First-principles data

[r2SCAN] Ni6Zr5Mg (Immm, orthorhombic): lightness (L*) = 74, colour parameter a* = -2, CIE b* = 1, CIELAB chroma = 2
[HSE06] syngenite K2Ca(SO4)2·H2O: calculated bandgap energy = 7.45 eV
[r²SCAN+rVV10] film of cubic CdTe(110) on trigonal Si3N4(10-10): separation work = 1.06 J m⁻², shortest nearest-neighbor distance across the interface = 2.18 Å, interface dipole Δ = -0.23 eV
[vdW-DF-cx] IrPt2Al2 (P-3m1), at 20 GPa: atomic volume = 14.0 Å^3/atom
[rev-vdW-DF2] MoNb2S2Se4 (P3m1, trigonal), under uniaxial strain of -1.2% in the [11-20] direction: ⟨ε⊥⟩ = 0.263 %
[HSE06] Cu2B2SeS3 (C2), S vacancy, site 4c at 0.25 0.77 0.31 (remark: further charges may be stable): (0/+2) level relative to the valence band maximum = 0.60 eV, (0/+2) level's depth below the conduction band minimum = 1.97 eV, (-1/0) level relative to the valence band maximum = 1.39 eV, (-1/0) level's depth below the conduction band minimum = 1.18 eV, (-2/-1) level relative to the valence band maximum = 2.02 eV, (-2/-1) level's depth below the conduction band minimum = 0.55 eV
[r2SCAN] kotoite-type Co3B2O6 (remark: not the ground state): calculated widest band gap in the vicinity of the Fermi level = 1.062 eV, calculated highest occupied to lowest unoccupied eigenvalue gap = 1.062 eV
[r2SCAN] double perovskite ReLa2LiO6 (010) surface, O-terminated, with O beneath: surface energy γ = 0.94 J m⁻²
[PBE0] BiBa2Rb2Sb (P-4m2, tetragonal): lowest Γ-point phonon frequency excluding acoustic modes (imaginary reported as negative) = 25.48 cm-1
[r2SCAN] ZnO1−xSx (x = 0.077) (F-43m, cubic), chemically disordered alloy: energy of mixing = 24.8 meV/atom, interaction parameter Ω = 0.698 eV per shared site, ρ = 5.60 g/cm^3, excess volume relative to Vegard's law = -0.4 %
[r2SCAN] NdPS (Pnma, orthorhombic): shear modulus = 49.4 GPa, elastic modulus (E) = 123 GPa, Poisson's ratio σ = 0.24, ρ = 5.20 g/cm^3, bulk modulus = 79.8 GPa, universal anisotropic index = 0.38
[r²SCAN shifted to the HSE06 gap] V8Tl2O21 (C2/m, monoclinic): calculated offset of the absorption onset above the band gap = 0.37 eV, direct absorption onset at α = 10 μm⁻¹ = 3.03 eV, coefficient of direct absorption for 589 nm light = 0.00 per μm, limiting efficiency of a 0.5-micrometre-thick solar cell based on the direct absorption spectrum = 8.4 %